Calculated properties

We ran PBE on hexagonal B14 Mo4 V1 (P-6m2, hexagonal) and found that its unit cell volume is 159.6 Å³ and its number of atoms in the cell is 19.
When hexagonal Cu2 Hf3 Pt1 Zn3 (P-62m, hexagonal) is calculated with PBEsol, the unit cell volume (9 atoms) is 142.9 Å³ and the volume per atom is 15.88 Å³.
When orthorhombic Ba1 Ga4 Pt2 Sr1 (Amm2, orthorhombic) is calculated with r2SCAN, the unit cell volume (16 atoms) is 365.3 Å³ and the volume per atom is 22.83 Å³.
We ran PBE on Li8Al (P-3m1) and found that its unit cell volume is 165.7 Å³, its number of atoms in the cell is 9 and its volume per atom is 18.41 Å³.
We ran PBEsol on LiMgSc8Cu2Zn4 (P2/m) and found that its unit cell volume (Z = 1) is 293.3 Å³.
We ran r2SCAN on trigonal C3 Hf1 Ti2 (P-3m1, trigonal) and found that its unit cell volume is 65.64 Å³ and its number of atoms in the cell is 6.
When rhombohedral Pd1 Te1 (R-3m, rhombohedral) is calculated with r²SCAN+rVV10, the unit cell volume (hexagonal axes) is 284.2 Å³ and the number of atoms in the cell is 12.
When trigonal S (P3_121, trigonal) is calculated with PBE (remark: doubtful), the unit cell volume (3 atoms) is 102.0 Å³.